Calculated properties

tetragonal Ta5Mo4 in I4/mmm by PBEsol+DMFT → γ 14.994 mJ/(mol K²)
rhombohedral Ru3Co2Ga5 in R-3m, on the lattice of Ru3Co2Al5 by PBEsol+DMFT → γ 12.86 mJ/(mol K²)
orthorhombic Mn2Fe5Pd in Imm2 by PBEsol+DMFT (remark: not the ground state) → γ 56.056 mJ/(mol K²)
cubic NbO in Pm-3m by PBEsol+DMFT → γ 2.722 mJ/(mol K²); vs experimental value: Sommerfeld coefficient 2.48 mJ/(mol K²) (ordered defect NaCl)
hexagonal ScRh3B2 in P6/mmm by PBEsol+DMFT → γ 6.036 mJ/(mol K²)
tetragonal Sr2CoAuC in P4/mmm by PBEsol+DMFT → γ 45.170 mJ/(mol K²)
Ru2Co3, (001)-oriented slab, about 13 Å thick ({110} on the underlying cubic axes), with Cu for the outermost Ru by PBEsol+DMFT → γ 57.70 mJ/(mol K²)
cubic Ti3SnC in Pm-3m by PBEsol+DMFT → γ 12.980 mJ/(mol K²)
tetragonal RhCo in I41/amd by PBEsol+DMFT → γ 15.452 mJ/(mol K²)
CuAl2-type Ta2Ni in I4/mcm, on the lattice of Ta2Si by PBEsol+DMFT → γ 8.268 mJ/(mol K²)
Cr2Al in I4/mcm by PBEsol+DMFT → γ 12.624 mJ/(mol K²)
tetragonal HfRh in P4/mmm by PBEsol+DMFT → γ 4.822 mJ/(mol K²); vs experimental value: HfRh (phase not stated): Sommerfeld coefficient 2.5 mJ/(mol K²) (annealed 2 h at 1300 C, low-temperature specific heat)
tetragonal MoZrCrRu in P4mm by PBEsol+DMFT → γ 4.832 mJ/(mol K²)
monoclinic Na2VS2F in C2/m, +2.25% shear strain between [010] and [100] by PBEsol+DMFT → γ 11.892 mJ/(mol K²)
cubic TiMnCoGa in F-43m by PBEsol+DMFT → γ 47.92 mJ/(mol K²)
Rh2In3 in P-3m1, -0.8% uniaxial strain along [0001] by PBEsol+DMFT → γ 8.170 mJ/(mol K²)
tetragonal ordered CuCo4In2.5Ga0.5 in I4/mmm by PBEsol+DMFT → γ 39.816 mJ/(mol K²)
Nb2Ti3N5 in P-6m2 by PBEsol+DMFT → γ 24.40 mJ/(mol K²)
Mn2ZrGe2, (100)-oriented slab, about 8 Å thick (on the ordered crystal's own axes), with Fe for the outermost Mn by PBEsol+DMFT → γ 57.05 mJ/(mol K²)
trigonal FeCo8Ni3 in P-31m by PBEsol+DMFT → γ 185.2 mJ/(mol K²)
W2IrNi in P4/mmm by PBEsol+DMFT → γ 5.808 mJ/(mol K²)
tetragonal IrNi4 in I4/m by PBEsol+DMFT → γ 36.150 mJ/(mol K²)
tetragonal RhPb2 in I4/mcm by PBEsol+DMFT → γ 3.867 mJ/(mol K²)
trigonal Zr3NbAl2C2 in P3m1 by PBEsol+DMFT → γ 6.896 mJ/(mol K²)
Rh2CdIn3 in Fmmm by PBEsol+DMFT → γ 7.500 mJ/(mol K²)
hexagonal Zr2FeN in P63/mmc by PBEsol+DMFT → γ 10.248 mJ/(mol K²)
cubic FeIr3 in Pm-3m, +2.25% biaxial strain in the (111) plane by PBEsol+DMFT (remark: doubtful: differences from other cells or methods may come from unequal k-meshes, smearings or other settings) → γ 18.852 mJ/(mol K²)
hexagonal TiHf4AlC2 in P-6m2 by PBEsol+DMFT → γ 9.264 mJ/(mol K²)
cubic Rh3GaC in Pm-3m by PBEsol+DMFT → γ 2.375 mJ/(mol K²)
tetragonal VW2Cr3 in P4/mmm by PBEsol+DMFT → γ 9.948 mJ/(mol K²)
tetragonal CoNi2 in I4/mmm, +0.5% biaxial strain in the (001) plane by PBEsol+DMFT → γ 73.44 mJ/(mol K²)
trigonal TiPt2S2Se4 in P3m1, at 4 GPa by PBEsol+DMFT → γ 6.435 mJ/(mol K²)